Computed values

At the r2SCAN meta-GGA level, Ag2PO4 in I4/mmm shows a resistivity times mean free path along worst axis of 43.1 ×10⁻¹⁶ Ω m² and a spin polarisation of current of -38 %. At the r2SCAN meta-GGA level, the Ta-Nb-Pt compound Ta5Nb4Pt in No. 123 shows a resistivity times mean free path along worst axis of 12.7 ×10⁻¹⁶ Ω m². At the r2SCAN meta-GGA level, TaRh2Pt in P4/mmm shows a resistivity times mean free path along worst axis of 11.9 ×10⁻¹⁶ Ω m². According to r2SCAN meta-GGA, the La-Y-Zr compound LaYZr2 in No. 99 has a resistivity times mean free path along worst axis of 21.8 ×10⁻¹⁶ Ω m². According to r2SCAN meta-GGA, yttrium palladium gold boride (YPd3AuB) in No. 191 has a resistivity times mean free path along worst axis of 18.0 ×10⁻¹⁶ Ω m². According to r2SCAN meta-GGA, the Sr-Zn-Al compound Sr6Zn2Al in No. 71 has a resistivity times mean free path along worst axis of 45.5 ×10⁻¹⁶ Ω m² and a spin polarisation of current of 3 %. According to r2SCAN meta-GGA, the Sr-Au-Sn compound SrAu2Sn2 in No. 12 has a resistivity times mean free path along worst axis of 15.5 ×10⁻¹⁶ Ω m². At the r2SCAN meta-GGA level, the Zr-Nb-Al compound ZrNb2Al4 in No. 139 shows a resistivity times mean free path along worst axis of 54.5 ×10⁻¹⁶ Ω m². At the r2SCAN meta-GGA level, ScZrC in C2/m shows a resistivity times mean free path along worst axis of 47.5 ×10⁻¹⁶ Ω m². At the r2SCAN meta-GGA level, the Sc-Zn-In compound ScZnIn in No. 44 shows a resistivity times mean free path along worst axis of 22.9 ×10⁻¹⁶ Ω m² and a spin polarisation of current of 5 %. At the r2SCAN meta-GGA level, the Ti-Rh-Pd compound TiRhPd in No. 194 shows a resistivity times mean free path along worst axis of 12.1 ×10⁻¹⁶ Ω m². According to r2SCAN meta-GGA, 3R-CaSi2 has a resistivity times mean free path along worst axis of 55.3 ×10⁻¹⁶ Ω m². According to r2SCAN meta-GGA, strontium rhodium silver nitride (Sr2RhAgN) in No. 123 has a resistivity times mean free path along worst axis of 34.8 ×10⁻¹⁶ Ω m². According to r2SCAN meta-GGA, the Ni-Al compound Ni7Al12 in No. 2 has a resistivity times mean free path along worst axis of 24.4 ×10⁻¹⁶ Ω m². At the r2SCAN meta-GGA level, the Fe-Be compound FeBe12 in No. 139 shows a resistivity times mean free path along worst axis of 34.3 ×10⁻¹⁶ Ω m². At the r2SCAN meta-GGA level, the Sc-Zr-Fe-Co compound ScZrFeCo in No. 99 shows a resistivity times mean free path along worst axis of 26.9 ×10⁻¹⁶ Ω m² and a spin polarisation of current of 8 %. According to r²SCAN+rVV10, BiBa7Sb2O2 in No. 139 has a resistivity times mean free path along worst axis of 115 ×10⁻¹⁶ Ω m². According to r2SCAN meta-GGA, yttrium silver silicide (Y5Ag2Si2) in No. 64 has a resistivity times mean free path along worst axis of 58.5 ×10⁻¹⁶ Ω m². At the r2SCAN meta-GGA level, Pd2BaGeSb in No. 129 shows a resistivity times mean free path along worst axis of 28.6 ×10⁻¹⁶ Ω m². At the r2SCAN meta-GGA level, PuPdOTe2 in No. 129 shows a resistivity times mean free path along worst axis of 65.4 ×10⁻¹⁶ Ω m² and a spin polarisation of current of -52 %. According to r2SCAN meta-GGA, the Zr-Mn compound Zr5Mn in No. 12 has a resistivity times mean free path along worst axis of 14.7 ×10⁻¹⁶ Ω m² and a spin polarisation of current of -5 %. At the r2SCAN meta-GGA level, the Ca-Rh-Sn compound CaRh3Sn6 in No. 63 shows a resistivity times mean free path along worst axis of 90.6 ×10⁻¹⁶ Ω m². At the r²SCAN+rVV10 level, Tl3USe3 in P21/m shows a resistivity times mean free path along worst axis of 175 ×10⁻¹⁶ Ω m² and a spin polarisation of current of 18 %. According to r2SCAN meta-GGA, the Cu-Ag-Zn compound Cu3AgZn2 in No. 12 has a resistivity times mean free path along worst axis of 10.7 ×10⁻¹⁶ Ω m².